Task: estimate the r²SCAN+rVV10 with HSE06 band edges result for a cubic Si(100)/monoclinic Bi2O3(10-1) heterostructure.
Answer: valence offset (film less substrate) 1.61 eV

Q: What does r²SCAN+rVV10 with HSE06 band edges give for a cubic La2O3(110)/orthorhombic P(010) heterostructure?
A: The valence offset (film less substrate) is -1.28 eV and the conduction offset (film less substrate) is 3.24 eV.

Q: What does r²SCAN+rVV10 with HSE06 band edges give for I4/mmm Ba2ZnN2(001) on Pca21 PtGeSe(010)?
A: The valence offset (film less substrate) is 0.395 eV and the conduction offset (film less substrate) is 0.682 eV.

Task: estimate the r²SCAN+rVV10 with HSE06 band edges result for an orthorhombic Rb2S3(110)/cubic BaS(100) heterostructure.
Answer: valence offset (film less substrate) 0.830 eV and conduction offset (film less substrate) 0.160 eV